zinc monoxide (ZnO) (P6_3mc, no. 186) by DFT-r2SCAN -> conventional cell volume (8 atoms) 94.42 Å³
Mo2Al (I4/mmm, no. 139) by TPSS -> conventional cell volume 92.67 Å³, number of formula units Z 2
α-zirconium by PET-MAD-S 1.6 (machine-learned potential) -> conventional cell volume (2 atoms) 47.19 Å³
Ba7At2Cl12 (P-6, no. 174) by r2SCAN+rVV10 -> conventional cell volume (Z = 1) 655.2 Å³
PbCaZr2O6 (P4/mmm) by MACE-MPA-0 (machine-learned potential) -> conventional cell volume (10 atoms) 146.4 Å³
Au7Ag2 (P-31m, no. 162) by DFT-r2SCAN -> conventional cell volume (9 atoms) 156.8 Å³
AuAg7InBi (Pm, no. 6) by vdW-DF-C09 -> conventional cell volume 193.4 Å³, number of atoms in the cell 10
Pb4Sn3Se7 (R3m) by SevenNet-0 (machine-learned potential) -> conventional cell volume (hexagonal axes) 1222 Å³, number of formula units Z 3, volume per atom 29.10 Å³
Pt2GeSi (P2_1/m, no. 11) by DFT-PBE -> conventional cell volume 128.8 Å³, number of formula units Z 2, volume per atom 16.10 Å³
Ti3GaC (Pm-3m) by OFR2 -> conventional cell volume (5 atoms) 70.55 Å³, volume per atom 14.11 Å³
Ga4GeSb2Te (I-42m) by HISS+SOC -> conventional cell volume 436.5 Å³, number of formula units Z 2, volume per atom 27.28 Å³
W2CoPt5 (Amm2) by MACE-MPA-0 (machine-learned potential) -> conventional cell volume 238.4 Å³, number of atoms in the cell 16